r²SCAN+rVV10 run on monoclinic Sr₃Y₂UP₆ (C2/m) finished: rms displacement at 298 K (U, a) = 0.065 Å, rms displacement at 298 K (U, b) = 0.065 Å, rms displacement at 298 K (U, c) = 0.067 Å, rms displacement at 298 K (P, a) = 0.083 Å, rms displacement at 298 K (P, b) = 0.083 Å, rms displacement at 298 K (P, c) = 0.082 Å
r²SCAN+rVV10 run on BaCa2SbP (P4mm) finished: rms displacement at 298 K (P, c) = 0.130 Å, rms displacement at 298 K (P, perpendicular to c) = 0.105 Å
r2SCAN run on hexagonal CoRu₃ (P6̄m2) finished: rms displacement at 298 K (Co, c) = 0.057 Å, rms displacement at 298 K (Co, perpendicular to c) = 0.078 Å, rms displacement at 298 K (Ru, c) = 0.054 Å, rms displacement at 298 K (Ru, perpendicular to c) = 0.048 Å
r2SCAN run on YCuSe2 (C2/m) finished: rms displacement at 298 K (Se, a) = 0.089 Å, rms displacement at 298 K (Se, b) = 0.091 Å, rms displacement at 298 K (Se, c) = 0.093 Å
r2SCAN run on trigonal CaTaSbO₆ (P3̄1c) finished: rms displacement at 298 K (Ca, c) = 0.079 Å, rms displacement at 298 K (Ca, perpendicular to c) = 0.092 Å, rms displacement at 298 K (Ta, c) = 0.093 Å, rms displacement at 298 K (Ta, perpendicular to c) = 0.063 Å, rms displacement at 298 K (Sb, c) = 0.077 Å, rms displacement at 298 K (Sb, perpendicular to c) = 0.062 Å
r²SCAN+U run on rhombohedral BaCe(CO₃)₂F (R3̄m) finished: rms displacement at 298 K (O, c) = 0.123 Å, rms displacement at 298 K (O, perpendicular to c) = 0.107 Å, rms displacement at 298 K (F, c) = 0.096 Å, rms displacement at 298 K (F, perpendicular to c) = 0.214 Å
r2SCAN run on rhombohedral Mg₂Co₃CrS₈ (R3̄m) finished: rms displacement at 298 K (Mg, c) = 0.090 Å, rms displacement at 298 K (Mg, perpendicular to c) = 0.088 Å, rms displacement at 298 K (Co, c) = 0.071 Å, rms displacement at 298 K (Co, perpendicular to c) = 0.067 Å, rms displacement at 298 K (Cr, c) = 0.072 Å, rms displacement at 298 K (Cr, perpendicular to c) = 0.077 Å
r²SCAN+rVV10 run on tetragonal CsAl(NH₂)₄ (P4/n) finished: rms displacement at 298 K (Cs, c) = 0.176 Å, rms displacement at 298 K (Cs, perpendicular to c) = 0.149 Å, rms displacement at 298 K (Al, c) = 0.127 Å, rms displacement at 298 K (Al, perpendicular to c) = 0.121 Å, rms displacement at 298 K (N, c) = 0.153 Å, rms displacement at 298 K (N, perpendicular to c) = 0.172 Å
r²SCAN+U run on monoclinic NaDyNiWO₆ (P2₁) finished: rms displacement at 298 K (Na, a) = 0.106 Å, rms displacement at 298 K (Na, b) = 0.112 Å, rms displacement at 298 K (Na, c) = 0.113 Å, rms displacement at 298 K (Dy, a) = 0.067 Å, rms displacement at 298 K (Dy, b) = 0.064 Å, rms displacement at 298 K (Dy, c) = 0.067 Å
r2SCAN run on orthorhombic CuAsTe (Pnma) finished: rms displacement at 298 K (Te, a) = 0.099 Å, rms displacement at 298 K (Te, b) = 0.105 Å, rms displacement at 298 K (Te, c) = 0.105 Å
r2SCAN run on tetragonal AgCu₂VSe₄ (P4̄2m) finished: rms displacement at 298 K (Se, c) = 0.118 Å, rms displacement at 298 K (Se, perpendicular to c) = 0.112 Å
r2SCAN run on rhombohedral PrAlO₃ (praseodymium aluminate) (R3̄c) finished: rms displacement at 298 K (Pr, c) = 0.064 Å, rms displacement at 298 K (Pr, perpendicular to c) = 0.062 Å, rms displacement at 298 K (Al, c) = 0.054 Å, rms displacement at 298 K (Al, perpendicular to c) = 0.055 Å, rms displacement at 298 K (O, c) = 0.075 Å, rms displacement at 298 K (O, perpendicular to c) = 0.071 Å
r²SCAN+rVV10 run on β-cuprous mercuric iodide finished: rms displacement at 298 K (Cu, c) = 0.178 Å, rms displacement at 298 K (Cu, perpendicular to c) = 0.170 Å, rms displacement at 298 K (Hg, c) = 0.166 Å, rms displacement at 298 K (Hg, perpendicular to c) = 0.182 Å, rms displacement at 298 K (I, c) = 0.151 Å, rms displacement at 298 K (I, perpendicular to c) = 0.142 Å
r2SCAN run on orthorhombic Y₂SiO₅ (yttrium monosilicate) (Pnma) finished: rms displacement at 298 K (Y, a) = 0.067 Å, rms displacement at 298 K (Y, b) = 0.057 Å, rms displacement at 298 K (Y, c) = 0.068 Å, rms displacement at 298 K (Si, a) = 0.056 Å, rms displacement at 298 K (Si, b) = 0.112 Å, rms displacement at 298 K (Si, c) = 0.056 Å
r2SCAN run on scheelite gadolinium vanadate finished: rms displacement at 298 K (Gd, c) = 0.064 Å, rms displacement at 298 K (Gd, perpendicular to c) = 0.069 Å, rms displacement at 298 K (V, c) = 0.070 Å, rms displacement at 298 K (V, perpendicular to c) = 0.060 Å, rms displacement at 298 K (O, c) = 0.085 Å, rms displacement at 298 K (O, perpendicular to c) = 0.085 Å
r²SCAN+rVV10 run on rhombohedral K₃Ag₃As₂ (R3̄m) finished: rms displacement at 298 K (K, c) = 0.166 Å, rms displacement at 298 K (K, perpendicular to c) = 0.164 Å, rms displacement at 298 K (Ag, c) = 0.140 Å, rms displacement at 298 K (Ag, perpendicular to c) = 0.127 Å, rms displacement at 298 K (As, c) = 0.112 Å, rms displacement at 298 K (As, perpendicular to c) = 0.131 Å